Ge1 S4 Th5 (Immm, no. 71)
functional: DFT (r2SCAN)
hull distance: 6 meV atom⁻¹
energy of cohesion: 6.36 eV atom⁻¹
N(E_F): 0.58 per eV per atom
bare Sommerfeld coefficient: 13.8 mJ/(mol K²)
crystallographic density D_x: 9.25 g/cc
formation enthalpy with spin-orbit coupling: -1.813 eV atom⁻¹

Ra3EuNb2O9 (P-3m1)
functional: DFT (r2SCAN)
hull distance: 0.0 meV atom⁻¹
energy of cohesion: 6.14 eV atom⁻¹
N(E_F): 0.26 per eV per atom
bare Sommerfeld coefficient: 9.0 mJ/(mol K²)
crystallographic density D_x: 8.16 g/cc
formation enthalpy with spin-orbit coupling: -3.138 eV atom⁻¹

Ba1 Bi2 Ni1 (Cmcm, no. 63)
functional: r2SCAN+rVV10
hull distance: 50 meV atom⁻¹
energy of cohesion: 3.62 eV atom⁻¹
N(E_F): 0.38 per eV per atom
bare Sommerfeld coefficient: 3.56 mJ/(mol K²)
crystallographic density D_x: 8.98 g/cc
formation enthalpy with spin-orbit coupling: -0.547 eV atom⁻¹

Pt2 Rh3 V1 (Cmmm, no. 65)
functional: DFT (r2SCAN)
hull distance: 61 meV atom⁻¹
energy of cohesion: 5.70 eV atom⁻¹
N(E_F): 0.83 per eV per atom
bare Sommerfeld coefficient: 11.70 mJ/(mol K²)
crystallographic density D_x: 14.7 g/cc
formation enthalpy with spin-orbit coupling: -0.306 eV atom⁻¹

Ir2 Mg2 Zn1 (P4/mbm, no. 127)
functional: DFT (r2SCAN)
hull distance: 56 meV atom⁻¹
energy of cohesion: 4.16 eV atom⁻¹
N(E_F): 0.50 per eV per atom
bare Sommerfeld coefficient: 5.90 mJ/(mol K²)
crystallographic density D_x: 10.01 g/cc
formation enthalpy with spin-orbit coupling: -0.316 eV atom⁻¹

Mg4Pt2Au3 (C2/m)
functional: DFT (r2SCAN)
hull distance: 47 meV atom⁻¹
energy of cohesion: 3.82 eV atom⁻¹
N(E_F): 0.24 per eV per atom
bare Sommerfeld coefficient: 5.04 mJ/(mol K²)
crystallographic density D_x: 12.02 g/cc
formation enthalpy with spin-orbit coupling: -0.643 eV atom⁻¹

Ga1 Mg2 Ni2 (C2/c, no. 15)
functional: DFT (r2SCAN)
hull distance: 52 meV atom⁻¹
energy of cohesion: 3.39 eV atom⁻¹
N(E_F): 0.33 per eV per atom
bare Sommerfeld coefficient: 3.85 mJ/(mol K²)
crystallographic density D_x: 5.19 g/cc

Co5 Mn6 Zn1 (Cmmm, no. 65)
functional: DFT (r2SCAN)
hull distance: 51 meV atom⁻¹
energy of cohesion: 3.84 eV atom⁻¹
N(E_F): 0.57 per eV per atom
bare Sommerfeld coefficient: 16.2 mJ/(mol K²)
crystallographic density D_x: 7.82 g/cc

Mg6 Rh1 Sn2 (P-62m, no. 189)
functional: DFT (r2SCAN)
hull distance: 41 meV atom⁻¹
energy of cohesion: 2.75 eV atom⁻¹
N(E_F): 0.37 per eV per atom
bare Sommerfeld coefficient: 7.83 mJ/(mol K²)
crystallographic density D_x: 4.29 g/cc
formation enthalpy with spin-orbit coupling: -0.277 eV atom⁻¹

La2 Pt8 Si1 (Amm2, no. 38)
functional: DFT (r2SCAN)
hull distance: 0.0 meV atom⁻¹
energy of cohesion: 6.30 eV atom⁻¹
N(E_F): 0.43 per eV per atom
bare Sommerfeld coefficient: 11.0 mJ/(mol K²)
crystallographic density D_x: 15.02 g/cc
formation enthalpy with spin-orbit coupling: -0.997 eV atom⁻¹

YNiRhSi2 (I-4m2)
functional: DFT (r2SCAN)
hull distance: 39 meV atom⁻¹
energy of cohesion: 5.70 eV atom⁻¹
N(E_F): 0.45 per eV per atom
bare Sommerfeld coefficient: 5.35 mJ/(mol K²)
crystallographic density D_x: 6.55 g/cc

Mg8 Na1 Sr3 (R3m, no. 160)
functional: DFT (r2SCAN)
hull distance: 27 meV atom⁻¹
energy of cohesion: 1.74 eV atom⁻¹
N(E_F): 0.64 per eV per atom
bare Sommerfeld coefficient: 18.2 mJ/(mol K²)
crystallographic density D_x: 2.17 g/cc

As2 Co5 (P6_3cm, no. 185)
functional: DFT (r2SCAN)
hull distance: 134 meV atom⁻¹
energy of cohesion: 4.18 eV atom⁻¹
N(E_F): 0.65 per eV per atom
bare Sommerfeld coefficient: 10.64 mJ/(mol K²)
crystallographic density D_x: 9.11 g/cc

Al4 Au3 Ir1 La2 (P-4m2, no. 115)
functional: DFT (r2SCAN)
hull distance: 45 meV atom⁻¹
energy of cohesion: 4.79 eV atom⁻¹
N(E_F): 0.52 per eV per atom
bare Sommerfeld coefficient: 12.2 mJ/(mol K²)
crystallographic density D_x: 9.59 g/cc
formation enthalpy with spin-orbit coupling: -0.858 eV atom⁻¹

Mn3Co4As (I4/mmm)
functional: DFT (r2SCAN)
hull distance: 33 meV atom⁻¹
energy of cohesion: 4.13 eV atom⁻¹
N(E_F): 0.39 per eV per atom
bare Sommerfeld coefficient: 7.28 mJ/(mol K²)
crystallographic density D_x: 8.50 g/cc

Ag5 P1 Se4 Te2 (Amm2, no. 38)
functional: r2SCAN+rVV10
hull distance: 60 meV atom⁻¹
energy of cohesion: 3.00 eV atom⁻¹
N(E_F): 0.17 per eV per atom
bare Sommerfeld coefficient: 4.7 mJ/(mol K²)
crystallographic density D_x: 6.43 g/cc
formation enthalpy with spin-orbit coupling: -0.061 eV atom⁻¹